First-principles data

orthorhombic PtVSe5 (space group Cmcm, No. 63) was studied in r²SCAN+rVV10, where its shortest Pt–Se distance equals 2.49 angstrom and its shortest V–Se distance equals 2.52 angstrom.

Within r²SCAN, rhombohedral Au4Zn3 (space group R-3, No. 148) is found to have a shortest Au–Zn distance of 2.69 angstrom and a shortest Au–Au distance of 2.75 angstrom.

Within r²SCAN, tetragonal Ti3Ru2Ag (space group P4/mmm, No. 123) is found to have a shortest Ti–Ru distance of 2.63 angstrom and a shortest Ti–Ag distance of 2.87 angstrom.

Within r²SCAN+rVV10, Ba2Bi2Se5 (space group P-3m1) is found to have a shortest Bi–Se distance of 2.90 angstrom and a shortest Ba–Se distance of 3.22 angstrom.

Within r²SCAN, hexagonal TiFe6Si6 (space group P6/mmm, No. 191) is found to have a shortest Fe–Si distance of 2.40 angstrom, a shortest Si–Si distance of 2.46 angstrom and a shortest Ti–Si distance of 2.66 angstrom.

monoclinic KYCuBr6 (space group C2, No. 5) was studied in r²SCAN+U+rVV10, where its shortest Cu–Br distance equals 2.45 angstrom, its shortest Y–Br distance equals 2.71 angstrom and its shortest K–Br distance equals 3.24 angstrom.

hexagonal CuRhO2 (space group P6_3/mmc, No. 194) was studied in r²SCAN, where its shortest Cu–O distance equals 1.83 angstrom and its shortest Rh–O distance equals 2.05 angstrom.

monoclinic Zr3Ni2Pd2Sb4 (space group Pm, No. 6) was studied in r²SCAN, where its shortest Ni–Sb distance equals 2.52 angstrom, its shortest Pd–Sb distance equals 2.62 angstrom, its shortest Zr–Ni distance equals 2.75 angstrom and its shortest Zr–Sb distance equals 2.80 angstrom.